Simulation summary

At the r2SCAN+rVV10 level, amorphous Si18Se39S28Te15 (remark: a learned potential made the glass) shows a density of 3.53 g/cm³. At the DFT (PBEsol) level, KLiNaNiO2 in I-4m2 shows a density of 3.033 g/cm³, a mean distance to the nearest neighbour of 2.093 Å, a mean distance from Na to its 4 nearest neighbours of 2.254 Å and a mean distance from Li to its 4 nearest neighbours of 2.254 Å. According to r2SCAN meta-GGA, HgNa2Se2 in I4/mmm has a density of 4.56 g/cm³, an energy above competing phases of 31 meV/atom and a cohesive energy of 2.41 eV/atom. At the r2SCAN meta-GGA level, ScRh3O6 in P-3m1 shows a density of 5.79 g/cm³, an energy above competing phases of 232 meV/atom, a cohesive energy of 5.14 eV/atom and a states at Fermi level of 0.48 per eV per atom. At the r2SCAN meta-GGA level, As4Pd3RhSr2 in P-4m2 shows a density of 7.55 g/cm³. At the r2SCAN+rVV10 level, LaNbSe4 in C2/c shows a density of 5.72 g/cm³, an energy above competing phases of 147 meV/atom and a cohesive energy of 5.01 eV/atom. As measured, GdCo3 (R-3m) has a density of 9.26 g/cm³. According to r2SCAN meta-GGA, GdCo3 in R-3m has a density of 9.33 g/cm³. At the r2SCAN meta-GGA level, Ge6Hf4Os7 in Im-3m shows a density of 15.30 g/cm³, an energy above competing phases of -5 meV/atom, a cohesive energy of 6.70 eV/atom and a states at Fermi level of 0.04 per eV per atom. According to r2SCAN meta-GGA, Ca6HfSe8 in Fm-3m has a density of 4.279 g/cm³, a mean distance to the nearest neighbour of 2.836 Å, a lattice constant a of 11.77 Å and a mean distance from Se to its 5 nearest neighbours of 2.914 Å. At the r2SCAN meta-GGA level, NbSi4Ti in Amm2 shows a density of 4.825 g/cm³, a mean distance to the nearest neighbour of 2.505 Å, a lattice constant a of 3.583 Å, a lattice constant b of 3.534 Å, a lattice constant c of 13.76 Å and a mean distance from the Nb site to its 10 nearest neighbours of 2.712 Å. According to a learned potential, amorphous As31Sb14Te55 has a density of 5.644 g/cm³, a number density of 30.771 atoms/nm³ and a mean coordination of 2.775. According to r2SCAN meta-GGA, CoFe2MnPt4 in P4/mmm has a density of 14.95 g/cm³, an energy above competing phases of 22 meV/atom, a cohesive energy of 5.40 eV/atom and a states at Fermi level of 0.45 per eV per atom. At the r2SCAN+rVV10 level, Sc4SeS3 in R-3m shows a density of 4.05 g/cm³, a cohesive energy of 5.68 eV/atom and a states at Fermi level of 0.483 per eV per atom. At the r2SCAN meta-GGA level, Au12Ba3CsLa4Zn4 in P6/mmm shows a density of 9.69 g/cm³, an energy above competing phases of 28 meV/atom, a cohesive energy of 3.60 eV/atom and a states at Fermi level of 0.67 per eV per atom. According to r2SCAN meta-GGA, AlMg4Sc3 in Im-3m has a density of 2.42 g/cm³, an energy above competing phases of 156 meV/atom, a cohesive energy of 2.83 eV/atom and a states at Fermi level of 0.98 per eV per atom. At the HSE06 hybrid DFT level, Ba2BiFO3 in P4/nmm shows a density of 6.463 g/cm³, a mean distance to the nearest neighbour of 2.313 Å, a lattice constant a of 4.562 Å, a lattice constant c of 13.59 Å and a mean distance from the Bi site to its 5 nearest neighbours of 2.248 Å. According to r2SCAN+rVV10, amorphous Al0.77Hf0.14La0.09O1.57 (remark: a learned potential made the glass) has a density of 4.602 g/cm³, a Young's modulus of 141.157 GPa, a mean coordination of the cations of 5.038, a mean bond length of 1.951 Å and a formation energy of -3.351 eV/atom. When FePt3 (Pm-3m) is measured, the density is 18.42 g/cm³ (isoferroplatinum, calculated from X-ray cell). At the r2SCAN meta-GGA level, isoferroplatinum (FePt3) shows a density of 18.17 g/cm³, an energy above competing phases of -32 meV/atom, a cohesive energy of 5.73 eV/atom and a states at Fermi level of 0.73 per eV per atom. At the a learned potential level, amorphous Si0.6Y0.24Al0.16O1.8 shows a density of 3.018 g/cm³, a number density of 71.368 atoms/nm³ and a mean coordination of the cations of 4.608. According to vdW-DF-cx, Ca2LaN2 in P-3m1 has a density of 3.80 g/cm³, an energy above competing phases of 19 meV/atom and a states at Fermi level of 0.19 per eV per atom. At the r2SCAN meta-GGA level, Hf2P3Pd3 in Pnma shows a density of 9.85 g/cm³, an energy above competing phases of 87 meV/atom, a cohesive energy of 5.28 eV/atom and a states at Fermi level of 0.32 per eV per atom. According to r2SCAN+rVV10, FeIr5 in Cmmm has a density of 20.41 g/cm³, an energy above competing phases of 5 meV/atom, a cohesive energy of 7.21 eV/atom and a states at Fermi level of 0.76 per eV per atom. At the r2SCAN meta-GGA level, CrPt2 in Cmmm shows a density of 16.66 g/cm³, an energy above competing phases of 25 meV/atom, a cohesive energy of 5.34 eV/atom and a states at Fermi level of 0.66 per eV per atom. According to DFT (PBEsol), Li2AgAu in Fm-3m has a density of 9.07 g/cm³, an energy above competing phases of -7 meV/atom and a states at Fermi level of 0.28 per eV per atom. According to r2SCAN meta-GGA, ScMoO4 in C2/m has a density of 4.94 g/cm³, an energy above competing phases of 50 meV/atom and a cohesive energy of 6.31 eV/atom. When Bi2O3 (P21/c) is measured, the density is 9200 kg/m³ (bismite, 298 K) and the cohesive energy is 3.61 eV per atom (heats of formation). At the r2SCAN+rVV10 level, alpha-bismuth oxide shows a density of 9.52 g/cm³ and a cohesive energy of 4.07 eV/atom. According to r2SCAN meta-GGA, Ca2GaO6Ta in P2_1/m has a density of 6.14 g/cm³, an energy above competing phases of 26 meV/atom and a cohesive energy of 6.22 eV/atom. At the r2SCAN meta-GGA level, Ag3GaO8Pd3 in C2/m shows a density of 6.76 g/cm³. Experimentally, CoSi2 (Fm-3m) has a density of 4.95 g/cm³ (cubic) and a cohesive energy of 341.1 kcal/mol (latent heat of sublimation). At the r2SCAN meta-GGA level, fluorite-type cobalt disilicide shows a density of 5.09 g/cm³, an energy above competing phases of -82 meV/atom, a cohesive energy of 5.09 eV/atom and a states at Fermi level of 0.32 per eV per atom. At the r2SCAN meta-GGA level, amorphous B31Co13Fe46Hf10 (remark: a learned potential made the glass) shows a density of 8.59 g/cm³. At the r2SCAN+rVV10 level, Br4Fe3O4Sb2 in Cmce shows a density of 4.77 g/cm³, an energy above competing phases of 56 meV/atom and a cohesive energy of 4.02 eV/atom. At the r2SCAN meta-GGA level, Co3GaLa2 in R-3m shows a density of 8.594 g/cm³, a mean distance to the nearest neighbour of 2.561 Å, a lattice constant a of 5.556 Å, a lattice constant c of 11.37 Å and a mean distance from the La site to its 16 nearest neighbours of 3.126 Å.